First-principles data

According to r2SCAN+U, Ca$_2$Mn(AsO$_4$)$_2$·2H$_2$O (P2$_1$/c) has an atomic volume of 10.8 A^3/atom.

At the r2SCAN level, Fe$_2$Co$_2$Al (R$\bar{3}$m) shows a magnetic moment of 1.58 Bohr magnetons per atom.

At the r2SCAN level, PrP$_2$ (P2$_1$/c) shows a shear modulus G of 50.2 GPa, a tensile modulus of 124 GPa, a Poisson ratio of 0.24, a calculated density of 5.05 g/cm^3, a K of 79.2 GPa and an elastic anisotropy (universal index) of 0.15.

According to r2SCAN+rVV10 with HSE06 band edges, interstitial Si (Si$_\text{i}$) in SiSe$_2$ (P2$_1$/c) has a trap level E$_t$ − E$_v$ (+2/+1) of 1.04 eV, a trap depth E$_c$ − E$_t$ (+2/+1) of 2.21 eV, a trap level E$_t$ − E$_v$ (+1/0) of 1.08 eV, a trap depth E$_c$ − E$_t$ (+1/0) of 2.16 eV, a trap level E$_t$ − E$_v$ (0/−1) of 2.51 eV and a trap depth E$_c$ − E$_t$ (0/−1) of 0.74 eV.

According to r2SCAN, TiPd3 (P63/mmc) has a Ti 3d PDOS at E$_F$ (states/eV/Ti atom) of 0.65 and a Pd 4d PDOS at E$_F$ (states/eV/Pd atom) of 0.22.

At the r2SCAN+U level, Mg2MnWO6 (#146) shows a calculated Kane energy parameter of the lowest vertical band-to-band transition of 0.07 eV, a calculated absorption onset relative to the band gap of 0.07 eV, an optical birefringence at 589 nm of 0.081 and a n(589 nm) of 2.29.

According to r2SCAN, amorphous CoMoB (atomic ratio Co:Mo:B = 81:9:10) (remark: a learned potential made the glass) has a mass density (ρ) of 8.84 g/cm^3.

At the HSE06 + SOC level, mobile electrons in yavapaiite-type SrGe(PO$_4$)$_2$ (C2/m) shows a Seebeck coefficient (1e+18 cm⁻³ doping, 300 K) of -433 uV/K, a Seebeck coefficient (1e+19 cm⁻³ doping, 300 K) of -241 uV/K, a Seebeck coefficient (1e+20 cm⁻³ doping, 300 K) of -92 uV/K and a Seebeck coefficient (1e+21 cm⁻³ doping, 300 K) of -50 uV/K.